Computed values

monoclinic Ag<sub>4</sub>SF<sub>3</sub> in P2/c, monoclinic by r2SCAN => resistivity times mean free path along worst axis 74.2 ×10⁻¹⁶ Ω m²
Ge-for-Si substitution at the Al/Si interface, Al(001) on Si(001), sheet concentration of 1.69×10¹⁴ atoms/cm² by r2SCAN (remark: the contact is strongly strained; an idealized interface; this method failed its lab check) => segregation energy (from the interior of Si) -0.19 eV
monoclinic Y<sub>4</sub>Ga<sub>2</sub>O<sub>9</sub> in P2<sub>1</sub>/c, monoclinic, Ga monovacancy, Wyckoff position 4e at (0.09, 0.67, 0.39) by r2SCAN with HSE06 band edges (remark: further charges may be stable) => unpaired electrons (charge -3) 0.00
(01-18) rhombohedral Zr<sub>3</sub>TaC<sub>2</sub>N<sub>2</sub> surface in R-3m, rhombohedral by the study of adsorption in HSE06 (starting from r2SCAN's structures) => adsorption energy of O by HSE06 -0.568 eV